Calculated properties

* Np3LiK2S8 (space group P1): r²SCAN+rVV10 electron effective mass along [110] 1.4 m_e, electron effective mass along [1−10] 5.6 m_e
* Zn17ZrLa (space group R3m): r2SCAN meta-GGA elastic stiffness C11 185 GPa, elastic stiffness C12 61.0 GPa, elastic stiffness C13 49.8 GPa, elastic stiffness C33 197 GPa, elastic stiffness C44 63.7 GPa, elastic stiffness C14 -0.7 GPa
* a-(SnO2)0.69(ZnO)0.31: r²SCAN+rVV10 (remark: a learned potential made the glass; this method failed its lab check; its conductivities tend to be low) kAF (T = 100 K) 0.441 W/(m·K), kAF (T = 150 K) 0.585 W/(m·K), kAF (T = 200 K) 0.685 W/(m·K), kAF (T = 250 K) 0.755 W/(m·K), kAF (T = 400 K) 0.863 W/(m·K), kAF (T = 500 K) 0.896 W/(m·K)
* RhNi2Fe (space group I-4m2): r2SCAN meta-GGA lightness (L*) 85, CIELAB a* -1, yellowness (b*) 0.00, CIELAB chroma C* 1
* Ga2Sc5N7 (space group C2/m), (100) slab, t_film = 9.8 Å: r2SCAN meta-GGA E_vac − E_VBM 5.09 eV
* Sr3Au3Sn (space group C2/m): r2SCAN meta-GGA DOS(EF) 0.49 per eV per atom
* In5AgCa2 (space group Cmcm): r2SCAN meta-GGA N_3d(EF) of Ca in states/(eV·Ca atom) 0.36, N_4d(EF) of Ag in states/(eV·Ag atom) 0.028, N_5s(EF) of In in states/(eV·In atom) 0.053, N_5p(EF) of In in states/(eV·In atom) 0.28
* FeNb3 (space group Pm-3n): r2SCAN meta-GGA EFG tensor eigenvalue Vzz for Nb 14.7 ×10²¹ V/m², EFG asymmetry parameter η at the Nb site 0.07, magnitude of CQ(Nb) 114 MHz, highest Nb NQR frequency 19.0 MHz, EFG tensor eigenvalue Vzz for Fe 0.00 ×10²¹ V/m²